Crystal; Symmetry; Functional; Result
triclinic BaAg2PuCl8; P-1, triclinic; r2SCAN+rVV10; "cell volume V 330.6 Å³; number of formula units Z 1"
rhombohedral HgZn4Se3Te2; R3m, rhombohedral; PET-OMAD-S (machine-learned potential); "cell volume V (hexagonal axes) 770.5 Å³; number of formula units Z 3"